Simulation summary

YAuH2 (#63) was studied in r²SCAN, where its crystal density equals 8.98 g/cc, its energy above the convex hull of competing phases equals 148 meV per atom, its cohesive energy Ec equals 3.63 eV per atom and its Fermi-level density of states equals 0.23 per eV per atom.

InGeS (#166) was studied in HSE06, where its computed E_gap equals 1.05 eV.

A neutral native Te interstitial in ordered MoSe1.5Te0.5 (#156) (24 atoms per supercell) was studied in r2SCAN+rVV10, where its computed electronic gap between occupied and empty levels equals 0.000 eV.

La2BeO4 (#62) was studied in r²SCAN, where its computed Eg^dir equals 3.38 eV.